{"compound": "In₂FeSe₄", "space_group": "I4̄", "method": "r²SCAN+rVV10", "cell volume (Z = 2) [Å³]": 377.4}
{"compound": "Zn₂MgTe₃", "space_group": "Imm2", "method": "PET-MAD-S 1.6 (machine-learned potential)", "volume of the unit cell [Å³]": 361.8, "number of formula units Z": 2}
{"compound": "YbOBr", "space_group": "P4/nmm", "method": "PBE", "unit cell volume [Å³]": 135.3, "number of formula units Z": 2}
{"compound": "beta-AlCo", "method": "PBEsol", "volume of the unit cell (2 atoms) [Å³]": 22.49, "volume per atom [Å³]": 11.24}
{"compound": "In2Te5", "space_group": "I4/m", "method": "PBEsol", "cell volume (14 atoms) [Å³]": 464.7}
{"compound": "PtCo₃Si₄", "space_group": "R3", "method": "GFN1-xTB (tight binding)", "unit cell volume (hexagonal axes, 24 atoms) [Å³]": 301.6}
{"compound": "In₂Sc₄N", "space_group": "I4/mmm", "method": "r²SCAN", "volume of the unit cell [Å³]": 288.9, "number of formula units Z": 2}
{"compound": "AlLaAs₂", "space_group": "P2₁/c", "method": "r²SCAN+rVV10", "unit cell volume [Å³]": 424.2, "number of formula units Z": 4}
{"compound": "HfC", "space_group": "P63/mmc", "method": "PET-MAD-S 1.6 (machine-learned potential)", "unit-cell volume [Å³]": 59.68, "number of formula units Z": 2}
{"compound": "C54-TiSi₂", "method": "PBEsol", "volume of the conventional unit cell [Å³]": 331.0, "number of formula units Z": 8, "volume per atom [Å³]": 13.79}
{"compound": "HgK₂SiS₃Se", "space_group": "Cm", "method": "MACE-MPA-0 (machine-learned potential)", "unit cell volume [Å³]": 447.9, "number of formula units Z": 2}
{"compound": "PtAg4", "space_group": "R-3m", "method": "PBE", "unit cell volume (hexagonal axes, 15 atoms) [Å³]": 256.7}
{"compound": "CrInCs₂F₆", "space_group": "Fm3̄m", "method": "r²SCAN", "cell volume V [Å³]": 756.4, "number of atoms in the cell": 40}
{"compound": "HgMg₃Se₄", "space_group": "P4̄3m", "method": "r²SCAN", "conventional cell volume [Å³]": 215.9, "number of formula units Z": 1}
{"compound": "FeBaO₆I", "space_group": "P312", "method": "PBEsol", "remark": "not the ground state", "cell volume V [Å³]": 135.3, "number of formula units Z": 1}
{"compound": "Li2Ga2AlGe", "space_group": "P1", "method": "PBE", "conventional cell volume [Å³]": 218.3, "number of formula units Z": 2}